Calculated properties

| Compound | Space group | Method | Result |
|---|---|---|---|
| MgCrO$_{4}$ | #12 | r2SCAN | shear modulus of elasticity 42.9 GPa; Young's modulus 112 GPa; Poisson's ratio 0.30; volumetric mass density 3.15 g/cm³; K 94.5 GPa; Ranganathan–Ostoja-Starzewski anisotropy index 1.2 |
| SrB2O4 | Pbcn | r2SCAN+rVV10 | shear modulus of elasticity 40 GPa; Young's modulus 103 GPa |